1. orthorhombic NaAgGeO3 (space group P2_12_12_1): r2SCAN cell volume 345.8 Å³, number of formula units Z 4
2. tetragonal Zr2Pd9Zn (space group P4/mmm): r2SCAN unit-cell volume 186.6 Å³, number of formula units Z 1